Pt2Cu3Au2 (space group C2/m) by r2SCAN meta-GGA -> interband part of Im ε(ω) at a photon energy of 0.5 eV 75, interband part of Im ε(ω) at a photon energy of 0.75 eV 47, interband part of Im ε(ω) at a photon energy of 1 eV 36, interband part of Im ε(ω) at a photon energy of 1.25 eV 29, interband part of Im ε(ω) at a photon energy of 1.5 eV 26, interband part of Im ε(ω) at a photon energy of 2 eV 17
LaPd2PtSi (space group I4mm) by r2SCAN meta-GGA -> interband part of Im ε(ω) at a photon energy of 3 eV 14, interband part of Im ε(ω) at a photon energy of 5 eV 7.3
Cu3Au3Al2 (space group Pmmm) by r2SCAN meta-GGA -> interband part of Im ε(ω) at a photon energy of 0.5 eV 44, interband part of Im ε(ω) at a photon energy of 0.75 eV 21, interband part of Im ε(ω) at a photon energy of 1 eV 11, interband part of Im ε(ω) at a photon energy of 1.25 eV 7.5, interband part of Im ε(ω) at a photon energy of 1.5 eV 6.0, interband part of Im ε(ω) at a photon energy of 2 eV 8.6
Sr8Pd3Ag2 (space group Cmmm) by r2SCAN meta-GGA -> interband part of Im ε(ω) at a photon energy of 3 eV 3.5, interband part of Im ε(ω) at a photon energy of 5 eV 2.9
YNi2GaSi (space group P4/nmm) by r2SCAN meta-GGA -> interband part of Im ε(ω) at a photon energy of 3 eV 7.8, interband part of Im ε(ω) at a photon energy of 5 eV 7.9
FrInPb (space group P4/nmm) by r2SCAN meta-GGA -> interband part of Im ε(ω) at a photon energy of 3 eV 12, interband part of Im ε(ω) at a photon energy of 5 eV 2.7
Ba2Te3 (space group I4_1/amd) by r2SCAN+rVV10 -> interband part of Im ε(ω) at a photon energy of 3 eV 0.67, interband part of Im ε(ω) at a photon energy of 5 eV 9.5
Zr5Ru4Ir (space group P4/mmm) by r2SCAN meta-GGA -> interband part of Im ε(ω) at a photon energy of 0.5 eV 64, interband part of Im ε(ω) at a photon energy of 0.75 eV 44, interband part of Im ε(ω) at a photon energy of 1 eV 31, interband part of Im ε(ω) at a photon energy of 1.25 eV 26, interband part of Im ε(ω) at a photon energy of 1.5 eV 25, interband part of Im ε(ω) at a photon energy of 2 eV 19
Y2Ta2C3 (space group C2/m) by r2SCAN meta-GGA -> interband part of Im ε(ω) at a photon energy of 3 eV 8.2, interband part of Im ε(ω) at a photon energy of 5 eV 7.0
BaCa2Al9 (space group R-3m) by r2SCAN meta-GGA -> interband part of Im ε(ω) at a photon energy of 3 eV 14, interband part of Im ε(ω) at a photon energy of 5 eV 3.9
Ca4PdPt2Ag (space group R-3m) by r2SCAN meta-GGA -> interband part of Im ε(ω) at a photon energy of 0.5 eV 31, interband part of Im ε(ω) at a photon energy of 0.75 eV 22, interband part of Im ε(ω) at a photon energy of 1 eV 28, interband part of Im ε(ω) at a photon energy of 1.25 eV 48, interband part of Im ε(ω) at a photon energy of 1.5 eV 31, interband part of Im ε(ω) at a photon energy of 2 eV 10
CaIr2Sb2 (space group P4/nmm) by r2SCAN meta-GGA -> interband part of Im ε(ω) at a photon energy of 3 eV 7.6, interband part of Im ε(ω) at a photon energy of 5 eV 8.0
Sr2Cu3Ga4Ge (space group P-4m2) by r2SCAN meta-GGA -> interband part of Im ε(ω) at a photon energy of 0.5 eV 74, interband part of Im ε(ω) at a photon energy of 0.75 eV 69, interband part of Im ε(ω) at a photon energy of 1 eV 33, interband part of Im ε(ω) at a photon energy of 1.25 eV 19, interband part of Im ε(ω) at a photon energy of 1.5 eV 16, interband part of Im ε(ω) at a photon energy of 2 eV 18
Ta2Rh5Al (space group Pbam) by r2SCAN meta-GGA -> interband part of Im ε(ω) at a photon energy of 0.5 eV 38, interband part of Im ε(ω) at a photon energy of 0.75 eV 37, interband part of Im ε(ω) at a photon energy of 1 eV 33, interband part of Im ε(ω) at a photon energy of 1.25 eV 30, interband part of Im ε(ω) at a photon energy of 1.5 eV 31, interband part of Im ε(ω) at a photon energy of 2 eV 27
Pr2Co2I (space group P6_3/mmc) by r2SCAN+rVV10 -> interband part of Im ε(ω) at a photon energy of 3 eV 11, interband part of Im ε(ω) at a photon energy of 5 eV 6.4
LaRh2Al2 (space group I4/mmm) by r2SCAN meta-GGA -> interband part of Im ε(ω) at a photon energy of 0.5 eV 72, interband part of Im ε(ω) at a photon energy of 0.75 eV 53, interband part of Im ε(ω) at a photon energy of 1 eV 36, interband part of Im ε(ω) at a photon energy of 1.25 eV 27, interband part of Im ε(ω) at a photon energy of 1.5 eV 19, interband part of Im ε(ω) at a photon energy of 2 eV 17
Zr3NbZn2 (space group Cmmm) by r2SCAN meta-GGA -> interband part of Im ε(ω) at a photon energy of 3 eV 16, interband part of Im ε(ω) at a photon energy of 5 eV 8.9
La6CoIr2Au (space group R3) by r2SCAN meta-GGA -> interband part of Im ε(ω) at a photon energy of 3 eV 13, interband part of Im ε(ω) at a photon energy of 5 eV 6.4
Ti6GaAl (space group P-6m2) by r2SCAN meta-GGA -> interband part of Im ε(ω) at a photon energy of 3 eV 16, interband part of Im ε(ω) at a photon energy of 5 eV 7.0
BaAu3GaAl (space group Cmcm) by r2SCAN meta-GGA -> interband part of Im ε(ω) at a photon energy of 3 eV 7.5, interband part of Im ε(ω) at a photon energy of 5 eV 4.6
La8IrAl2 (space group C2/m) by r2SCAN meta-GGA -> interband part of Im ε(ω) at a photon energy of 3 eV 11, interband part of Im ε(ω) at a photon energy of 5 eV 5.8
Ca4PdPt (space group C2/c) by r2SCAN meta-GGA -> interband part of Im ε(ω) at a photon energy of 3 eV 4.5, interband part of Im ε(ω) at a photon energy of 5 eV 3.9
Sc2NiZnC (space group P4/mmm) by r2SCAN meta-GGA -> interband part of Im ε(ω) at a photon energy of 0.5 eV 59, interband part of Im ε(ω) at a photon energy of 0.75 eV 26, interband part of Im ε(ω) at a photon energy of 1 eV 14, interband part of Im ε(ω) at a photon energy of 1.25 eV 11, interband part of Im ε(ω) at a photon energy of 1.5 eV 11, interband part of Im ε(ω) at a photon energy of 2 eV 15
L21 Ni2VGa by r2SCAN meta-GGA -> interband part of Im ε(ω) at a photon energy of 0.5 eV 49, interband part of Im ε(ω) at a photon energy of 0.75 eV 42, interband part of Im ε(ω) at a photon energy of 1 eV 21, interband part of Im ε(ω) at a photon energy of 1.25 eV 22, interband part of Im ε(ω) at a photon energy of 1.5 eV 17, interband part of Im ε(ω) at a photon energy of 2 eV 23
Y6Mg5Sn (space group Cmmm) by r2SCAN meta-GGA -> interband part of Im ε(ω) at a photon energy of 3 eV 12, interband part of Im ε(ω) at a photon energy of 5 eV 5.7
Y4BiAs2Se (space group P2/m) by r2SCAN+rVV10 -> interband part of Im ε(ω) at a photon energy of 0.5 eV 3.7, interband part of Im ε(ω) at a photon energy of 0.75 eV 1.1, interband part of Im ε(ω) at a photon energy of 1 eV 1.6, interband part of Im ε(ω) at a photon energy of 1.25 eV 2.7, interband part of Im ε(ω) at a photon energy of 1.5 eV 4.7, interband part of Im ε(ω) at a photon energy of 2 eV 6.8
TiSiTe (space group P4/nmm) by r2SCAN+rVV10 -> interband part of Im ε(ω) at a photon energy of 3 eV 15, interband part of Im ε(ω) at a photon energy of 5 eV 12
HfCoSi2 (space group Immm) by r2SCAN meta-GGA -> interband part of Im ε(ω) at a photon energy of 0.5 eV 62, interband part of Im ε(ω) at a photon energy of 0.75 eV 39, interband part of Im ε(ω) at a photon energy of 1 eV 37, interband part of Im ε(ω) at a photon energy of 1.25 eV 25, interband part of Im ε(ω) at a photon energy of 1.5 eV 17, interband part of Im ε(ω) at a photon energy of 2 eV 17
Pt4AuIn (space group P2_1/m) by r2SCAN meta-GGA -> interband part of Im ε(ω) at a photon energy of 0.5 eV 98, interband part of Im ε(ω) at a photon energy of 0.75 eV 52, interband part of Im ε(ω) at a photon energy of 1 eV 38, interband part of Im ε(ω) at a photon energy of 1.25 eV 31, interband part of Im ε(ω) at a photon energy of 1.5 eV 27, interband part of Im ε(ω) at a photon energy of 2 eV 19
Zr2PdZn3 (space group Fmmm) by r2SCAN meta-GGA -> interband part of Im ε(ω) at a photon energy of 3 eV 12, interband part of Im ε(ω) at a photon energy of 5 eV 7.9
Ba2NiIr (space group R3m) by r2SCAN+rVV10 -> interband part of Im ε(ω) at a photon energy of 3 eV 11, interband part of Im ε(ω) at a photon energy of 5 eV 4.4
Ca5Al4 (space group C2/m) by r2SCAN meta-GGA -> interband part of Im ε(ω) at a photon energy of 0.5 eV 61, interband part of Im ε(ω) at a photon energy of 0.75 eV 30, interband part of Im ε(ω) at a photon energy of 1 eV 24, interband part of Im ε(ω) at a photon energy of 1.25 eV 25, interband part of Im ε(ω) at a photon energy of 1.5 eV 22, interband part of Im ε(ω) at a photon energy of 2 eV 15